Computed values

Crystal & Space group & Functional & Remark & net magnetic moment per f.u. [μB] \\
\hline
Ba₅La₃Se₈ & R-3m & r2SCAN & - & 0.00 \\
Mg₃Al₆Mo₄Se₆S₁₄ & P3 & r²SCAN+rVV10 & - & 0.00 \\
Ag₆ZnF₁₂ & R-3 & r2SCAN & - & 4.00 \\
potassium stannate & Pnma & r2SCAN & - & 0.00 \\
CuCr₃O₈ & C2/m & r²SCAN+U & - & 3.0 \\
CoPd2 & Pnma & r²SCAN-L & - & 2.61 \\
LiVAs & P4/nmm & PBEsol & - & 0.00 \\
Y₂NiSiO₆ & C2/c & r²SCAN+U & the magnetic order is undecided & 2.0 \\
Cs₅AuSn₄ & P4/n & r2SCAN & - & 0.00 \\
EuLu2Pt2 & Cmmm & r2SCAN & - & 0.00 \\
BeMn₃Te₄ & P-4m2 & PBEsol & - & 0.00 \\
CrNiP & P-62m & rMS-RPBEl & - & 2.95 \\
Ti₇W(CO₃)₁₆ & P-1 & r2SCAN & - & 0.00 \\
Cd₂ZnTeSe₂ & P3m1 & r²SCAN+rVV10 & - & 0.00 \\
beryllium carbide & Fm-3m & r²SCAN+rVV10 & - & 0.00 \\
CuCoPu₂O₈ & Cmmm & r²SCAN+U & - & 0.00 \\
La₂FePdSi₄ & Amm2 & r2SCAN & - & 0.00 \\
Nd2Si3O9 & P63/mcm & r2SCAN & 4f moments left out & 0.00 \\
hexagonal Ag2O & P-3m1 & r2SCAN & the magnetic order is undecided & 0.35 \\
HfTaMoS6 & R3 & HSE06 & another spin order may be lower & 3.00 \\
TlTa₃O₈F₂ & Cmmm & HSE06 & - & 0.00 \\
LiNi₂H₃P₄O₁₄ & Cc & r²SCAN+U & the magnetic order is undecided & 4.00 \\
scandium niobate & Cmc2₁ & r2SCAN & - & 0.00 \\
FePt₂Mn & C2/m & HSE06 & doubtful: the cell isn't fully relaxed; another spin order may be lower & 8.52 \\
Li₃Pd₁₂CuB₂ & Cm & r2SCAN & - & 0.00 \\
LaRh & Cmcm & PBE & - & 0.00 \\
RaNiO₂ & Cmcm & r²SCAN+U & - & 0.00 \\
La₃GaN & Pm-3m & PBEsol & - & 0.00 \\
HfVInC & P63mc & r2SCAN & - & 0.00 \\
Y₄Fe₃B₆ & C2/m & r2SCAN & - & 0.00 \\
NiPdO2 & P63/mmc & r2SCAN & the magnetic order is undecided & 0.00 \\
Ba₂TiMnSe₆ & P-3m1 & PBEsol & not the ground state & 2.82 \\